Computed values

Ta2C(0001) (P-3m1) deposited on TaN(100) (Fm-3m), fit 2 was studied in r²SCAN+rVV10, where its work of separation W_sep equals 3.74 J/m^2, its minimum distance across the interface d_min equals 2.20 Å and its Φ(Ta2C) − Φ(TaN) equals 1.92 eV. Within r²SCAN+rVV10, Fm-3m Au(110) on P21/c TlAsS2(10-1), fit 3 (remark: this method failed a lab check: work of separation) is found to have a work of separation W_sep of 0.698 J/m^2. SrZrO3(110) (Pm-3m) deposited on Li2O(111) (Fm-3m) was studied in r²SCAN+rVV10, where its work of separation W_sep equals 0.84 J/m^2, its minimum distance across the interface d_min equals 1.82 Å and its interface dipole equals 1.42 eV. CaO(100) (Fm-3m) deposited on GeAsSe(001) (Pnna) was studied in r²SCAN+rVV10, where its work of separation W_sep equals 0.35 J/m^2, its minimum distance across the interface d_min equals 2.99 Å and its interface dipole equals -0.48 eV. PtS2(0001) (P-3m1) deposited on La2O3(0001) (P-3m1) was studied in r²SCAN+rVV10, where its work of separation W_sep equals 0.37 J/m^2, its minimum distance across the interface d_min equals 3.03 Å and its interface dipole equals 0.14 eV. Mo(110) bonded to Ti-ended 211 MAX-structured Ti2SnC(0001) was studied in r²SCAN+rVV10, where its work of separation W_sep equals 4.78 J/m^2, its metal–substrate work of adhesion W_a (not exceeding 2σ_metal) equals 4.78 J/m^2, its wetting angle equals 65 degrees and its interfacial spacing d equals 2.39 Å. Within r²SCAN+rVV10, Fm-3m HgF2(100) on P42/nmc Zn3P2(001) is found to have a work of separation W_sep of 2.21 J/m^2 and a minimum distance across the interface d_min of 1.93 Å. ThGe(100) (Fm-3m) deposited on BaZnF4(010) (Cmc2_1) was studied in r²SCAN+rVV10 (remark: this method failed a lab check: work of separation), where its work of separation W_sep equals 0.86 J/m^2.